r²SCAN+rVV10 gives KPu2S3 (P63/mmc) a unit cell volume of 302.9 Å³ and a number of formula units Z of 2.

GGA-PBEsol gives BaCeCo2O6 (P4/mmm) a unit cell volume of 109.3 Å³ and a number of formula units Z of 1.

rev-vdW-DF2 gives Sn2HfPbO6 (R3) a unit cell volume (hexagonal axes, 30 atoms) of 535.0 Å³.

PET-MAD-S 1.6 (machine-learned potential) gives Y3CuAg2Sn3 (P-62m) a unit cell volume of 203.1 Å³ and a number of formula units Z of 1.